At the GGA-PBE level, Sc2GeSiO7 (No. 8) shows a conventional cell volume of 271.1 Å³, a number of atoms in the cell of 22 and a volume per atom of 12.32 Å³.
At the rev-vdW-DF2 level, α-PtO2 (P-3m1) shows a conventional cell volume of 35.34 Å³, a number of formula units Z of 1 and a volume per atom of 11.78 Å³.
According to MACE-MPA-0 (machine-learned potential), Ga2AlSb3 (No. 44) has a conventional cell volume of 357.8 Å³ and a number of atoms in the cell of 12.
According to GGA-PBEsol, La2BiO2 (No. 139) has a conventional cell volume (10 atoms) of 228.8 Å³.
At the r2SCAN+rVV10 level, RuTeS (Pmn21) shows a conventional cell volume of 114.2 Å³ and a number of atoms in the cell of 6.
At the r²SCAN level, Ti2GeSi3 (C2221) shows a conventional cell volume of 346.3 Å³, a number of formula units Z of 4 and a volume per atom of 14.43 Å³.
At the r²SCAN level, Hf2Mo3N6 (No. 193) shows a conventional cell volume of 244.9 Å³ and a number of atoms in the cell of 22.
At the SevenNet-l3i5 (machine-learned potential) level, Ti2HfCN2 (No. 156) shows a conventional cell volume of 127.0 Å³ and a number of formula units Z of 2.
According to r²SCAN, ThZr2N (No. 65) has a conventional cell volume of 165.0 Å³ and a number of atoms in the cell of 8.
At the r²SCAN level, BaInGaO4 (No. 74) shows a conventional cell volume of 410.5 Å³ and a number of atoms in the cell of 28.
At the r²SCAN level, Ba2Ir (No. 186) shows a conventional cell volume (Z = 2) of 264.5 Å³ and a volume per atom of 44.08 Å³.
According to PET-OMat-S (machine-learned potential), Mg4VO5 (I4/m) (remark: not the ground state) has a conventional cell volume of 197.8 Å³, a number of formula units Z of 2 and a volume per atom of 9.888 Å³.
At the AM05 level, Zr2N2O (No. 12) shows a conventional cell volume of 275.6 Å³, a number of atoms in the cell of 20 and a volume per atom of 13.78 Å³.
According to PET-MAD-S 1.6+D3(BJ) (machine-learned potential), In4Te3S (No. 6) (remark: doubtful: it relaxed to a cell whose proportions differ from the given one's by over 8%) has a conventional cell volume of 235.8 Å³ and a number of formula units Z of 1.
At the GGA-PBEsol level, Pd5PtGe3 (Amm2) shows a conventional cell volume of 267.2 Å³, a number of atoms in the cell of 18 and a volume per atom of 14.85 Å³.
At the GGA-PBEsol level, beta-SrCN2 shows a conventional cell volume (hexagonal axes) of 202.3 Å³ and a number of formula units Z of 3.